DFT results

PBEsol+DMFT gives CuGeOS [P4/nmm, #129] an electronic specific heat coefficient of 3.588 mJ/(mol K²).

r2SCAN predicts that Pt$_{7}$V [I4/mmm, #139] has an E$_{hull}$ of 21 meV/atom, a cohesion energy of 5.85 eV per atom, a density of states at the Fermi energy of 1.18 per eV per atom, a γ$_{band}$ of 22.16 mJ/(mol K²), a density of 19.58 g cm⁻³ and an energy of formation including the spin-orbit interaction of -0.285 eV per atom.

r2SCAN+rVV10 predicts that Ag$_{2}$Hg$_{2}$I$_{3}$ [C2/m, #12] has an E$_{hull}$ of 106 meV/atom, a cohesion energy of 1.88 eV per atom, a density of states at the Fermi energy of 0.12 per eV per atom, a γ$_{band}$ of 1.96 mJ/(mol K²), a density of 6.72 g cm⁻³ and an energy of formation including the spin-orbit interaction of -0.122 eV per atom.

r2SCAN gives Ir$_{2}$MnRh [I4/mmm, #139] an E$_{hull}$ of 21 meV/atom, a cohesion energy of 5.96 eV per atom, a density of states at the Fermi energy of 1.03 per eV per atom, a γ$_{band}$ of 9.72 mJ/(mol K²), a density of 16.24 g cm⁻³ and an energy of formation including the spin-orbit interaction of -0.237 eV per atom.